Simulation summary

Within r²SCAN+rVV10, melt-quenched amorphous Al2O3-HfO2-La2O3 (40 mol% HfO2 and 7.2 mol% La2O3, balance Al2O3) (remark: a learned potential made the glass) is found to have a mass density ρm of 5.354 g cm⁻³, a Young's modulus (Y) of 131.124 GPa, an average cation CN of 5.223, a mean nearest-neighbour bond distance of 1.984 Å and an energy of formation ΔEf of -3.404 eV per atom.
Within r2SCAN, Cu3ScO6 (space group C2/m) is found to have a mass per unit volume of 4.67 g cm⁻³, a decomposition energy (negative if stable) of 129 meV/atom and an atomization energy per atom of 4.58 eV per atom.